## PbSnC2Si12 (space group #160)
GFN1-xTB (tight binding) results
unit cell volume (hexagonal axes): 968.6 Å³
number of formula units Z: 3

## Ba3Mg2Al7 (space group R-3m)
r2SCAN meta-GGA results
unit cell volume (hexagonal axes, Z = 3): 894.6 Å³
volume per atom: 24.85 Å³

## NiCu2Ru5 (space group #166)
DFT (PBEsol) results
volume of the conventional unit cell (hexagonal axes, Z = 3): 304.1 Å³

## Sr4Te3 (space group #12)
PET-OMAD-S (machine-learned potential) results
conventional cell volume: 558.7 Å³
number of atoms in the cell: 14
volume per atom: 39.91 Å³

## Ru3WMo4 (space group #139)
r2SCAN meta-GGA results
cell volume (16 atoms): 240.7 Å³

## Ag4Ge2S4TeSe (space group #8)
DFT (PBEsol) results
unit cell volume: 564.7 Å³
number of formula units Z: 2

## Ge2Bi2STe4 (space group #160)
rVV10 results
volume of the unit cell (hexagonal axes): 853.8 Å³
number of formula units Z: 3

## Mg2CdHf (space group #123)
DFT (PBEsol) results
unit cell volume: 81.75 Å³
number of formula units Z: 1

## TaKS3 (space group #4)
r2SCAN+rVV10 results
unit cell volume (10 atoms): 247.9 Å³

## Ba4Cd4P4Br3Cl (space group R3m)
rev-vdW-DF2 results
unit-cell volume (hexagonal axes): 1459 Å³
number of formula units Z: 3

## Zr2Zn3Cs2S8 (space group #2)
DFT (PBEsol) results
volume of the conventional unit cell (Z = 1): 393.8 Å³

## AgPd (space group #187)
EAM (force field) results
conventional cell volume: 31.55 Å³
number of atoms in the cell: 2

## Ru2WLi (space group #225)
MACE-MPA-0 (machine-learned potential) results
unit cell volume: 220.7 Å³
number of formula units Z: 4
volume per atom: 13.79 Å³

## Ru2YSiP (space group #107)
HSE06 hybrid DFT results
volume of the conventional unit cell: 157.8 Å³
number of atoms in the cell: 10
volume per atom: 15.78 Å³

## PtTi3B4 (space group #47)
r2SCAN+SOC results
cell volume (8 atoms): 82.02 Å³

## Mo2ZrHfN4 (space group #160)
PET-OMat-S (machine-learned potential) results
unit cell volume (hexagonal axes): 264.9 Å³
number of formula units Z: 3